First-principles data

Q: What does r2SCAN give for Sr2BeP2 (Cmc21)?
A: The unit-cell volume (20 atoms) is 495.8 Å³.

Q: What does r2SCAN give for Nb15Ta (Cmmm)?
A: The unit cell volume is 576.6 Å³ and the number of formula units Z is 2.

Q: What does r2SCAN give for NaCu2F6 (P41)?
A: The volume of the conventional unit cell is 515.5 Å³ and the number of formula units Z is 4.

Q: What does PET-OMat-S (machine-learned potential) give for Ta4N3 (I4/mmm)?
A: The volume of the unit cell (Z = 2) is 167.8 Å³ and the volume per atom is 11.98 Å³.

Task: estimate the PBEsol result for Zn2Ni2SrBaGe4 (C222).
Answer: volume of the unit cell (20 atoms) 376.9 Å³

Q: What does PET-OMAD-S (machine-learned potential) give for Zr2Ge2SeS (P4mm)?
A: The unit cell volume (6 atoms) is 107.8 Å³ and the volume per atom is 17.97 Å³.

Task: estimate the r2SCAN result for NiIrGeSi (Pmc21).
Answer: unit cell volume (8 atoms) 110.3 Å³

Task: estimate the SevenNet-l3i5+D3(BJ) (machine-learned potential) result for Sb4Se3S3 (Pmn21).
Answer: volume of the unit cell (20 atoms) 502.4 Å³ and volume per atom 25.12 Å³

Q: What does vdW-DF-cx give for HfZrO4 (Cmmm)?
A: The unit cell volume (12 atoms) is 151.9 Å³.

Q: What does r2SCAN give for α-gadolinium molybdate?
A: The cell volume V (68 atoms) is 935.0 Å³ and the volume per atom is 13.75 Å³.

Q: What does PBEsol give for Sn4AuPt2 (R-3m)?
A: The volume of the unit cell (hexagonal axes, Z = 3) is 455.5 Å³.

Task: estimate the PET-OMat-S (machine-learned potential) result for Al5Cu2Ag2Ir (Cm).
Answer: unit cell volume 316.8 Å³ and number of atoms in the cell 20

Task: estimate the PBEsol result for MgAg4Sn (F-43m).
Answer: conventional cell volume 456.9 Å³ and number of formula units Z 4

Task: estimate the GFN1-xTB (tight binding) result for InGaP2 (R-3m).
Answer: conventional cell volume (hexagonal axes, 24 atoms) 592.9 Å³

Task: estimate the PBEsol result for vanadium (Pm-3n).
Answer: volume of the conventional unit cell (8 atoms) 105.8 Å³

Q: What does optB86b-vdW give for Ga2Se5 (C2/m)?
A: The unit-cell volume is 348.0 Å³ and the number of formula units Z is 2.